Calculated properties

| Compound | Symmetry | System | Theory | Remark | Result |
|---|---|---|---|---|---|
| CaGa2Y2 | P4/mbm | - | DFT-r2SCAN | - | partial DOS of Ca 3d states at E_F per eV and Ca atom 0.38; partial DOS of Y 4d states at E_F per eV and Y atom 0.77; partial DOS of Ga 4s states at E_F per eV and Ga atom 0.007; partial DOS of Ga 4p states at E_F per eV and Ga atom 0.44 |
| Sm2NiMnO6 | P21/c | - | r²SCAN+U | - | specific heat at constant volume at 298 K 0.381 J g⁻¹ K⁻¹ |
| Br3InTl | R3 | Hg(In) center (site 2 of 2), 1 in 6 | DD-r²SCANH | doubtful | total magnetization of the cell 0.500 μ_B; maximum site-projected spin moment 0.174 μ_B |
| BN(110) [F-43m] with a Co(110) [Fm-3m] overlayer | - | - | r²SCAN+rVV10 | this method failed a lab check: work of separation | W_sep 2.27 J/m² |
| Cs2CaCd2Se4 | C2/m | -2% biaxial strain in the (010) plane | DFT-r2SCAN | - | lowest zone-center optical phonon frequency (negative if imaginary) 45.25 1/cm; one-third of the trace of the high-frequency dielectric tensor 4.782; polarization-averaged long-wavelength refractive index 2.187 |
| CaAu6Al | P4/mmm | - | DFT-r2SCAN | - | Drude plasma frequency 5.25 eV; r.m.s. Fermi speed 6.97 ×10⁵ m/s; figure of merit ρ_0λ 14.6 ×10⁻¹⁶ Ω m²; lowest Drude plasma frequency 4.25 eV; maximum plasma frequency 5.69 eV; resistivity × MFP along the best axis 13.6 ×10⁻¹⁶ Ω m² |
| Fe2InB2 | Cmmm | - | DFT (LDA) | not the ground state | total magnetic moment per atom 0.34 μ_B/atom |
| Al2Cl8Pd | P2_1/c | - | DFT-HSE06 | - | calculated VBM–CBM gap 3.10 eV |
| LiInMo2O8 | C2/c | - | DFT-HSE06 | - | high-frequency dielectric constant 4.35; optical index n 2.09; birefringence Δn 0.114; optical reflectivity at photon energies below E_g 0.124; electronic dipole polarizability 17.3 Å³ per formula unit |
| HfNTe | Pmmn | - | r²SCAN+rVV10 | - | partial DOS of Hf 5d states at E_F per eV and Hf atom 0.072; partial DOS of N 2p states at E_F per eV and N atom 0.042; partial DOS of Te 5s states at E_F per eV and Te atom 0.010; partial DOS of Te 5p states at E_F per eV and Te atom 0.68 |
| Cmcm TiSi2(021) on Pnma LaCrO3(001) | - | - | r²SCAN+rVV10 | this method failed a lab check: work of separation | W_sep 1.61 J/m² |
| Pt5ScSn5Zr4 | R3m | - | DFT-r2SCAN | - | Drude plasma frequency 1.40 eV; r.m.s. Fermi speed 2.35 ×10⁵ m/s; figure of merit ρ_0λ 61.1 ×10⁻¹⁶ Ω m²; lowest Drude plasma frequency 1.03 eV; maximum plasma frequency 1.56 eV; resistivity × MFP along the best axis 49.5 ×10⁻¹⁶ Ω m² |
| C5H2S4 | P2_12_12_1 | - | r²SCAN+rVV10 | - | hole mass along the a-axis 1.8 mₑ; hole effective mass along [010] 2.6 mₑ |
| hexagonal lanthanum oxide | - | La-vacancy-assisted migration of La-site Sn, -2 charge state | DFT-HSE06 | this method missed its lab check | migration barrier in the (0 0 1) plane 1.42 eV |
| B11 AgTi | P4/nmm | - | HLE17 | doubtful | average band velocity magnitude at E_F 2.636 10⁵ m/s |
| Ag2CaSn3 | Immm | - | DFT-r2SCAN | - | Fermi-level density of states g(E_F) in the presence of SOC 0.38 per eV per atom |